formula, symmetry, system, method, remark, result
amorphous La21.4Hf16.8O53.7N8, -, -, r²SCAN+rVV10, a learned potential made the glass, high-frequency relative permittivity (ε∞) 4.56; static permittivity εs 24.2
Cr4OF11, P1, -, r²SCAN+U, -, energy above the convex hull 28 meV/atom; ρ_calc 3.93 g/cm^3
YZr3, Pmmn, -, DFT (r2SCAN), -, average Y Bader charge 1.13 e; average Zr Bader charge -0.38 e
Mn2O3F, C2, -, r²SCAN+U, -, nearest-neighbour Mn–O distance 1.86 Å; nearest-neighbour Mn–F distance 1.96 Å
Ba2NbVO6, I4/mmm, -, hybrid DFT (HSE06), -, magnitude of the largest V magnetic moment within atomic spheres 1.51 μB
Y2TiPt4Al3, P-4m2, -, DFT (r2SCAN), -, ρ_calc 9.76 g/cm^3
GaSnBr5, Cc, -, r²SCAN+rVV10, -, per-atom electron population of the occupied Ga(4s) states 1.0; occupied Ga 4s band center relative to the valence band maximum -7.68 eV; per-atom electron population of the occupied Ga(4p) states 1.6; per-atom electron population of the occupied Sn(5s) states 1.9; occupied Sn 5s band center relative to the valence band maximum -4.72 eV; per-atom electron population of the occupied Sn(5p) states 1.5
calcium carbonate, Pnma, -, DFT (r2SCAN), -, electron effective mass m* 1.40 m_e
AgCo2F6, P-1, -, r²SCAN+U, -, electric field gradient Vzz at Ag -18.3 ×10²¹ V/m²; asymmetry parameter of the electric field gradient at Ag 0.34; electric field gradient Vzz at Co 9.70 ×10²¹ V/m²; asymmetry parameter of the electric field gradient at Co 0.24; abs(CQ) for Co 98.5 MHz; highest Co NQR frequency 21.0 MHz
FeCo2PdNi4, P-4m2, "neutral Fe-on-Ni antisite (next to 4 Co, 4 Ni and 4 Pd), 32-atom cell, from the pure elements", SevenNet-l3i5 (machine-learned potential), -, energy of formation -0.17 eV
mercury(II) hydroxide fluoride, P2_12_12_1, -, "derived from AMSET without the carriers' screening of phonons (r²SCAN's bands fitted to HSE06's, with spin-orbit coupling), and from the phonons' Boltzmann equation (r²SCAN)", -, maximum p-type thermoelectric figure of merit at 600 K (κL scaled from 300 K) 0.099
ZrHfGaC, P3m1, on the lattice of ZrNbGaC, DFT-PBEsol, -, mean density of states in a window of roughly ±0.4 eV centred on EF 0.390 states/eV per atom